DFT results

r2SCAN+rVV10 with HSE06 band edges gives a Sr vacancy (VSr) in Sr3TeS2 (Immm) (4i site at (0, 0, 0.32), under the growth conditions most favorable for the defect) (remark: further charges may be stable) an E_form at the VBM (q = +4) of 2.08 eV, an E_form at the VBM (q = +3) of 1.93 eV, an E_form at the VBM (q = +2) of 1.58 eV, an E_form at the VBM (q = +1) of 2.23 eV, an E_form at the VBM (q = 0) of 2.40 eV and an E_form at the VBM (q = -1) of 2.76 eV.

r2SCAN with HSE06 band edges gives F on O's site in Pb4ZrTi3O12 (I4mm) (site 2a at 0 0 0.06, in the growth that favours it most) (remark: further charges may be stable) an E_form at the VBM (q = +1) of -1.69 eV.

r2SCAN+rVV10 with HSE06 band edges predicts that a Li substitutional on Zn (LiZn) in HgZnSe2 (Pna2_1) (at the chemical potential limit most favorable to the defect) has an E_form at the VBM (q = +1) of 1.27 eV, an E_form at the VBM (q = 0) of 0.76 eV and an E_form at the VBM (q = -1) of 0.81 eV.

r2SCAN with HSE06 band edges gives a Zr substitutional on Nd (ZrNd) in neodymium hydroxysulfate (P2_1/c) (at the chemical potential limit most favorable to the defect) an E_form at the VBM (q = +1) of -1.84 eV, an E_form at the VBM (q = 0) of 3.14 eV and an E_form at the VBM (q = -1) of 9.78 eV.